We ran r2SCAN meta-GGA on Ti3CuC (space group Cmcm) and found that its absorption of a small sphere in water (400 to 700 nm) is 17 μm²/μm³ and its absorption of a small sphere in water (700 to 1350 nm) is 5.0 μm²/μm³.

When p-type conduction in CuGaS2 (copper thiogallate) (space group Pmn21) is calculated with r2SCAN + SOC (remark: The undoped crystal's own electrons and holes change the coefficient by 10 μV/K or more up to 10¹⁹ per cm³ at 300 K, up to 10²⁰ at 600 K and up to 10²⁰ at 900 K, and the second set's often at heavier doping and lower temperature too. Those values, of which some even have their sign reversed, hang on the gap, and on giving electrons and holes the same relaxation time. r2SCAN can close a real gap. HSE06 gives these bands a gap of 0.73 eV), the Seebeck coefficient at 900 K (doping 1e+18 per cm³) is -31 μV/K, the Seebeck coefficient at 900 K (doping 1e+19 per cm³) is -9 μV/K, the Seebeck coefficient at 900 K (doping 1e+20 per cm³) is 134 μV/K and the Seebeck coefficient at 900 K (doping 1e+21 per cm³) is 64 μV/K.

When CrSeCl (space group P3m1) is calculated with r2SCAN+rVV10, the electrons per atom (filled shells, Cr 3d) is 4.7, the band centre from the valence band top (filled shells, Cr 3d) is -1.64 eV, the electrons per atom (filled shells, Se 4p) is 4.5, the band centre from the valence band top (filled shells, Se 4p) is -1.90 eV, the electrons per atom (filled shells, Cl 3p) is 5.4 and the band centre from the valence band top (filled shells, Cl 3p) is -3.95 eV.

When HfZr3O (space group P-1) is calculated with r2SCAN meta-GGA, the spin polarisation of the current, negative for the minority spin is 0.00 %, the lowest plasma frequency of any direction is 2.04 eV, the highest plasma frequency of any direction is 2.61 eV, the resistivity times mean free path is 28.4 10⁻¹⁶ Ω m², the resistivity times mean free path, along the best axis is 22.1 10⁻¹⁶ Ω m² and the resistivity times mean free path, along the worst axis is 33.7 10⁻¹⁶ Ω m².